1. Nb6MoRu3 (P21/m): r²SCAN DOS at the Fermi level 0.39 per eV per atom
2. Ba2MgReO6 (Fm-3m): r²SCAN DOS at the Fermi level 0.40 per eV per atom
3. scandium tin germanide Sc₅Sn₂Ge₂ (Cmce): r²SCAN DOS at the Fermi level 0.35 per eV per atom
4. calcium yttrium zinc silicide CaY₂Zn₄Si₄ (Immm): r²SCAN DOS at the Fermi level 0.32 per eV per atom
5. hafnium silicide Hf₁₀Si₇ (P-31m): r²SCAN DOS at the Fermi level 0.41 per eV per atom
6. Y₂RuAg intermetallic (P4/mmm): r²SCAN DOS at the Fermi level 0.51 per eV per atom
7. lanthanum yttrium telluride La₄YTe₇ (Cm): r2SCAN+rVV10 DOS at the Fermi level 0.17 per eV per atom
8. BrClOPa (R3m): r2SCAN+rVV10 DOS at the Fermi level 0.065 per eV per atom